* TaMoPtNi (space group Pmmm): PBEsol cell volume V (4 atoms) 57.56 Å³
* HgMg13Si7 (space group #146): r2SCAN cell volume V (hexagonal axes, Z = 3) 1336 Å³
* Mo2Te3 (space group #2): r²SCAN+rVV10 cell volume V 2030 Å³, number of atoms in the cell 80
* Ga2Y6O (space group #225): MACE-MPA-0 (machine-learned potential) cell volume V (36 atoms) 866.5 Å³
* Y6NiSe5 (space group C2/m): r2SCAN cell volume V 578.6 Å³, number of formula units Z 2
* Tl3Si26 (space group #164): PBEsol cell volume V 615.1 Å³, number of formula units Z 1, volume per atom 21.21 Å³
* Zr4TaB2 (space group I4/mcm): r2SCAN cell volume V (Z = 4) 509.6 Å³
* VOBr (space group #59): r²SCAN+U+rVV10 cell volume V 108.2 Å³, number of formula units Z 2, volume per atom 18.03 Å³
* Ni2EuSb2 (space group #139): PBEsol cell volume V 198.1 Å³, number of atoms in the cell 10
* Cu2YLaSi2 (space group #164): PET-OMat-S (machine-learned potential) cell volume V 119.4 Å³, number of atoms in the cell 6
* SnAg4Se5 (space group #2): r²SCAN+rVV10 cell volume V (Z = 2) 482.2 Å³
* hexagonal InFeO3: r²SCAN+U cell volume V (Z = 2) 118.2 Å³, volume per atom 11.82 Å³
* Al5P3As2 (space group #44): PET-MAD-S 1.6 (machine-learned potential) cell volume V 429.0 Å³, number of formula units Z 2
* Pb (space group Fm-3m): PBE cell volume V (4 atoms) 127.5 Å³
* Ga3Fe2 (space group #164): r2SCAN cell volume V (Z = 1) 73.55 Å³
* Mg2Ca (space group #227): r2SCAN cell volume V (24 atoms) 679.4 Å³